| crystal | space group | functional | unscreened Drude plasma frequency ħω_p [eV] | minimum unscreened plasma energy over polarizations [eV] | lowest bulk plasmon energy [eV] | localised surface plasmon Q factor (−ε_1/ε_2) for 633 nm light | solar energy absorption of an opaque layer [%] | visible transmittance T_vis at a film thickness of 10 nm [%] |
|---|---|---|---|---|---|---|---|---|
| Mg2Zn3Ga3 | Pmmm, no. 47 | r²SCAN | 9.67 | 9.52 | 13.15 | 1.4 | 14 | 11 |